First-principles data

We ran GGA-PBE on Co2MnSn (Fm-3m) and found that its theoretical density is 9.02 g/cm³, its cohesive energy E_c is 4.36 eV/atom and its density of states at the Fermi level is 0.34 per eV per atom. When FeTiBr2F5 (Cmmm) is calculated with r2SCAN+U, the theoretical density is 3.21 g/cm³ and the formation energy ΔE_cp relative to the most competing phases is 48 meV/atom. When ordered Sc0.5Ga0.5N (C2/m) is calculated with GGA-PBEsol, the theoretical density is 5.699 g/cm³, the average nearest-neighbor distance is 2.133 Å, the cell parameter a is 10.22 Å, the unit-cell edge length b is 3.087 Å, the unit cell dimension c is 5.336 Å and the lattice parameter β (conventional cell) is 98.86 degrees. We ran r²SCAN on Ti3Te (Pm-3m) and found that its theoretical density is 6.38 g/cm³ and its density of states at the Fermi level is 0.962 per eV per atom. We ran r2SCAN+rVV10 on dipotassium tetrafluoroberyllate (Fd-3m) and found that its theoretical density is 2.71 g/cm³, its formation energy ΔE_cp relative to the most competing phases is 160 meV/atom and its cohesive energy E_c is 4.52 eV/atom. When Zr2FeNiSb2 (I-42d) is calculated with r2SCAN+rVV10, the theoretical density is 8.02 g/cm³, the formation energy ΔE_cp relative to the most competing phases is -43 meV/atom and the cohesive energy E_c is 5.26 eV/atom. When Mn4CN2 (P4/mmm) is calculated with r²SCAN, the theoretical density is 6.22 g/cm³, the formation energy ΔE_cp relative to the most competing phases is 77 meV/atom, the cohesive energy E_c is 4.66 eV/atom and the density of states at the Fermi level is 0.40 per eV per atom. When tetragonal barium dioxide (I4/mmm) is calculated with GGA-PBEsol, the theoretical density is 5.85 g/cm³. Measurements on it find a density of 5.43 g/cm³ (tetragonal). When Li2ZrCl6 (P-31m) is calculated with r²SCAN, the theoretical density is 2.68 g/cm³, the formation energy ΔE_cp relative to the most competing phases is 7 meV/atom and the cohesive energy E_c is 3.93 eV/atom. Experimentally, Li2ZrCl6 (phase not stated) has a density of 2.5 g/cm³ (298 K). We ran r²SCAN on HfBeAs2 (P3m1) and found that its theoretical density is 7.40 g/cm³, its formation energy ΔE_cp relative to the most competing phases is 48 meV/atom, its cohesive energy E_c is 4.60 eV/atom and its density of states at the Fermi level is 0.14 per eV per atom. We ran GGA-PBE on Ir2Pt3Al2P (P-42m) and found that its theoretical density is 14.72 g/cm³, its formation energy ΔE_cp relative to the most competing phases is 194 meV/atom, its cohesive energy E_c is 5.75 eV/atom and its density of states at the Fermi level is 0.48 per eV per atom. We ran r2SCAN+D4 on Ge2H7Cl3 (P1) and found that its theoretical density is 1.95 g/cm³.